DFT results

Calculations on holes in Zn2TeSe [Cm] with r2SCAN + spin-orbit coupling yield a 300 K Seebeck coefficient when doped to 1e+18 carriers per cubic centimeter of 402 μV/K, a 300 K Seebeck coefficient when doped to 1e+19 carriers per cubic centimeter of 220 μV/K, a 300 K Seebeck coefficient when doped to 1e+20 carriers per cubic centimeter of 99 μV/K and a 300 K Seebeck coefficient when doped to 1e+21 carriers per cubic centimeter of 38 μV/K.
Calculations on Ni2Ge3O8 [C2/m] with r2SCAN+U and HSE06 yield a frequency of the strongest IR mode of 449 cm^-1, an intensity of the strongest IR band of 2441 km/mol, a total IR intensity of 8221 km/mol and a highest LO frequency of the IR-active modes of 764 cm^-1.
Calculations on SrIrSb2 [Cmcm, orthorhombic] with r2SCAN+rVV10 yield a worst-axis resistivity scaling figure of merit ρ0 × λ of 38.4 ×10⁻¹⁶ Ω m².
Calculations on Sr2Cu3O4Br2 [I4/mmm, tetragonal] with r2SCAN yield a saturation magnetisation μ_0M_s of 0.058 T.
Calculations on CaPd3Bi3 [C2/m, monoclinic] with r2SCAN yield a Ca 3d contribution to N(EF) in states per eV per Ca atom of 0.19, a Pd 4d contribution to N(EF) in states per eV per Pd atom of 0.22, a Bi 6s contribution to N(EF) in states per eV per Bi atom of 0.040 and a Bi 6p contribution to N(EF) in states per eV per Bi atom of 0.44.
With r2SCAN+rVV10, we obtain for BaSr3Cu2 [C2/m, monoclinic] an elastic constant C11 of 24.5 GPa, an elastic constant C12 of 9.6 GPa, an elastic constant C13 of 7.8 GPa, an elastic constant C22 of 39.9 GPa, an elastic constant C23 of 9.4 GPa and an elastic constant C33 of 26.1 GPa.
Calculations on Ba2Pt7O18 [P-1, triclinic] with r2SCAN yield a Bader partial charge averaged over Ba sites of 1.68 e, a Bader partial charge averaged over Pt sites of 1.74 e and a Bader partial charge averaged over O sites of -0.86 e.
With HSE06, we obtain for SnPb5Se3TeS2 [Cm, monoclinic] (remark: doubtful: it includes the strain energy of another functional's geometry) a formation energy from the elements of -0.50 eV atom⁻¹.
Calculations on Ca2Pt3Au4 [Fmmm, orthorhombic] with r2SCAN yield a calculated Eg of 0.00 eV.
With r2SCAN, we obtain for a self-trapped electron in KBi2CuS4 [Cmc21] (remark: no self-trapped carrier was found) an energy gain upon self-trapping of 0.00 eV.
Calculations on Ba2OTe [P4/nmm, tetragonal] with r2SCAN + spin-orbit coupling yield a SOC-induced valence-band spin splitting of 0.00 meV, a VB spin-splitting coefficient α of 0.00 eV Å, a spin splitting ΔCB of 0.00 meV and a conduction-band spin-splitting coefficient α of 0.00 eV Å.
Calculations on Pm-3m VIr3(110) on R-3m SrCN2(01-12) with r2SCAN+rVV10 with HSE06 band edges (remark: this method failed a lab check: a barrier's change between two metals on one substrate) yield an n-SBH of 1.62 eV and a p-SBH of 2.79 eV.
With r2SCAN, we obtain for double perovskite NaNd2IrO6 (remark: 4f levels left out; 4f moments left out) a pressure derivative of the band gap of -4.6 meV/GPa, a calculated band gap volume deformation potential of 0.57 eV, a calculated aV (lowest direct gap) of 0.57 eV, a d(log moment)/d(log volume) of 0.17 and a bulk modulus B of 125 GPa.
With r2SCAN, we obtain for NbFe3Al2 [C2/m] a mean Nb Bader volume of 14.0 Å³, a mean Fe Bader volume of 16.4 Å³ and a mean Al Bader volume of 8.1 Å³.
With r2SCAN+rVV10, we obtain for HgZnTe2 [Pmn21, orthorhombic] a mean atomic volume of 31.2 A^3/atom.
Calculations on Mg7Mn5V4O16 [P-4m2] with r2SCAN yield a highest magnetic moment on any atom of 4.08 Bohr magnetons, a saturation magnetisation μ_0M_s of 0.00 T and an energy of the lowest non-ferromagnetic order relative to the ferromagnetic state of -182 meV per magnetic atom.